Simulation summary

Calculations on NbV3Au3 in P6mm with GGA-PBEsol (remark: not the ground state; doubtful: two programs disagree under PBEsol) yield an alloy formation enthalpy from the P6/mmm parent compounds Nb₄Au₃ and V₄Au₃ of 53.31 meV/atom.